Calculated properties

AlCu in #221
functional: EAM (force field)
conventional cell volume: 27.96 Å³
number of atoms in the cell: 2

NaBiSn2Te4 in #12
functional: r²SCAN+rVV10
unit-cell volume: 514.2 Å³
number of atoms in the cell: 16

HfGeP in #129
functional: HISS
unit-cell volume (6 atoms): 103.6 Å³

Cu7Au in #187
functional: PET-MAD-S 1.6 (machine-learned potential)
cell volume: 98.80 Å³
number of atoms in the cell: 8

Zr3TaSe8 in #166
functional: r²SCAN+D3(BJ)
unit cell volume (hexagonal axes, 36 atoms): 901.9 Å³

Heusler CeAg2In
functional: PBEsol
unit cell volume (16 atoms): 342.1 Å³

Sn2HgBi2 in #127
functional: PBEsol
cell volume: 292.4 Å³
number of atoms in the cell: 10

HfZrMoN2 in #160
functional: r2SCAN
volume of the unit cell (hexagonal axes, 15 atoms): 195.6 Å³

Ru2CuAl in #99
functional: PBEsol
cell volume: 51.51 Å³
number of atoms in the cell: 4

NbW6 in R-3m
functional: PBEsol
conventional cell volume (hexagonal axes): 333.7 Å³
number of formula units Z: 3

TiV3Co8 in #115
functional: PET-OMat-S (machine-learned potential)
cell volume V: 140.5 Å³
number of formula units Z: 1

CsRbAgSeCl in #36
functional: optB86b-vdW
unit cell volume (Z = 4): 678.0 Å³

TiRu2Ni in P4/mmm
functional: rMS-RPBEl
volume of the conventional unit cell (Z = 1): 52.71 Å³

Ra2LaReO6 in #46
functional: HSE06
volume of the unit cell: 1386 Å³
number of atoms in the cell: 80

SmPtP in P-6m2
functional: r2SCAN
conventional cell volume: 59.43 Å³
number of formula units Z: 1
volume per atom: 19.81 Å³

Sc3Zr in #187
functional: HISS+SOC
volume of the conventional unit cell (Z = 1): 100.7 Å³

SrPtAs in #109
functional: PBEsol
unit cell volume: 271.9 Å³
number of atoms in the cell: 12

SiGe in P3m1
functional: r2SCAN
volume of the unit cell: 170.7 Å³
number of atoms in the cell: 8

Au4In7Pd in #215
functional: r2SCAN
unit cell volume (12 atoms): 274.3 Å³
volume per atom: 22.86 Å³

Sc2Ir3Ge in #194
functional: r2SCAN
unit-cell volume: 196.1 Å³
number of formula units Z: 2

Al3V(OH)12 in #1
functional: r2SCAN
cell volume V: 194.9 Å³
number of formula units Z: 1
volume per atom: 6.960 Å³

ZrZnBi in #139
functional: HISS+SOC
unit cell volume (Z = 4): 272.7 Å³

Na2TeCl4I2 in #87
functional: PBEsol
cell volume V: 584.6 Å³
number of formula units Z: 2

Ca6SnSiO2 in #225
functional: HSE06
cell volume V: 869.6 Å³
number of formula units Z: 4

Li3P2 in #71
functional: PBEsol
cell volume V (10 atoms): 147.7 Å³
volume per atom: 14.77 Å³

Na3Sr3AlSb4 in #186
functional: r²SCAN+rVV10
cell volume: 711.5 Å³
number of atoms in the cell: 22
volume per atom: 32.34 Å³

Pd3AgGe in #38
functional: r2SCAN
conventional cell volume: 487.2 Å³
number of formula units Z: 6

Ti2VNi in #123
functional: OFR2
volume of the unit cell (4 atoms): 55.67 Å³
volume per atom: 13.92 Å³

TiMo in #65
functional: optB88-vdW
conventional cell volume (4 atoms): 63.30 Å³

YAu2Sn in #139
functional: r2SCAN
unit cell volume: 171.5 Å³
number of atoms in the cell: 8
volume per atom: 21.44 Å³

LaZn3Ge in #107
functional: PET-OMat-S (machine-learned potential)
volume of the conventional unit cell: 197.7 Å³
number of atoms in the cell: 10

InGa3Se4Te4 in P1
functional: PET-MAD-S 1.6+D3(BJ) (machine-learned potential)
cell volume V: 334.7 Å³
number of formula units Z: 1